We ran DFT (LDA) on Pt (#225) and found that its unit cell volume is 58.87 Å³, its number of atoms in the cell is 4 and its volume per atom is 14.72 Å³.
We ran PET-OMAD-S (machine-learned potential) on TiIrSi (#62) and found that its conventional cell volume is 171.3 Å³ and its number of atoms in the cell is 12.
When InAlTe2 (R-3m) is calculated with DFT-PBE, the volume of the unit cell (hexagonal axes) is 350.3 Å³ and the number of formula units Z is 3.
When Au3Te6BrCl2 (#1) is calculated with rVV10, the volume of the conventional unit cell is 360.6 Å³, the number of formula units Z is 1 and the volume per atom is 30.05 Å³.
When Al3NiTe4Br4 (#1) is calculated with rev-vdW-DF2, the cell volume V (12 atoms) is 328.3 Å³ and the volume per atom is 27.35 Å³.
When tetragonal CHN (#107) is calculated with r2SCAN+D3(BJ) (remark: doubtful: two programs disagree under rVV10), the volume of the unit cell (6 atoms) is 77.05 Å³ and the volume per atom is 12.84 Å³.
When NiAg2Al5 (Pmm2) is calculated with MACE-MPA-0 (machine-learned potential), the cell volume is 124.6 Å³ and the number of atoms in the cell is 8.
We ran DFT-r2SCAN on face-centered cubic Al and found that its volume of the unit cell (4 atoms) is 63.49 Å³.
We ran r2SCAN+rVV10 on SiTeSe (#12) and found that its volume of the unit cell (Z = 4) is 379.7 Å³.
When CdO (#225) is calculated with DFT-r2SCAN, the cell volume V is 105.4 Å³ and the number of formula units Z is 4.
When wurtzite InP (#186) is calculated with BLYP, the unit cell volume (Z = 2) is 112.1 Å³.
When Lu3As2Bi (#164) is calculated with DFT-r2SCAN, the volume of the conventional unit cell is 149.7 Å³ and the number of atoms in the cell is 6.
We ran PET-MAD-S 1.6 (machine-learned potential) on K2TaNbO6 (#123) and found that its unit cell volume (10 atoms) is 127.8 Å³.
When ZnBeO2 (#29) is calculated with DFT-r2SCAN, the cell volume V (32 atoms) is 288.6 Å³.
When Mg6P2SbAs (#12) is calculated with PET-OMAD-S (machine-learned potential), the cell volume is 466.9 Å³ and the number of atoms in the cell is 20.
We ran DFT-PBEsol on B2 CoAl (Pm-3m) and found that its unit cell volume (Z = 1) is 22.49 Å³.
We ran PET-OMat-S (machine-learned potential) on HfNi2 (#139) and found that its volume of the unit cell is 84.58 Å³ and its number of atoms in the cell is 6.
When Ga3AlBi3N (Pmm2) is calculated with DFT-r2SCAN, the cell volume (8 atoms) is 192.5 Å³.
When Cs3W2Si2N8 (I-42d) is calculated with DFT-r2SCAN, the unit cell volume is 1120 Å³ and the number of atoms in the cell is 60.
When ZrTiN2 (#227) is calculated with DFT-r2SCAN, the unit cell volume is 689.9 Å³ and the number of formula units Z is 16.
When Cu2Zn6Al (#12) is calculated with DFT-r2SCAN, the unit cell volume is 243.9 Å³ and the number of formula units Z is 2.
When HfMoTeSe3 (#164) is calculated with rev-vdW-DF2, the volume of the unit cell is 284.8 Å³, the number of atoms in the cell is 12 and the volume per atom is 23.73 Å³.
We ran PET-OMat-S (machine-learned potential) on VFeNiSi (#119) and found that its conventional cell volume (Z = 2) is 91.58 Å³.
When Re2SSe3 (P-3m1) is calculated with PBE+D3(BJ), the unit cell volume (12 atoms) is 220.3 Å³.